{"compound": "TiCoPd₂", "space_group": "P4/mmm, tetragonal", "method": "r²SCAN + SOC", "Co orbital moment for magnetization along the c axis [μ_B]": 0.063, "Pd orbital moment for magnetization along the c axis [μ_B]": 0.008, "titanium orbital moment m_orb for S ∥ a [μ_B]": -0.008, "cobalt orbital moment m_orb for S ∥ a [μ_B]": 0.061}
{"compound": "La₂VAgN", "space_group": "P4/mmm, tetragonal", "method": "r²SCAN + SOC", "La orbital moment for magnetization along the c axis [μ_B]": 0.000, "V orbital moment for magnetization along the c axis [μ_B]": -0.048, "vanadium orbital moment m_orb for S ∥ a [μ_B]": -0.032}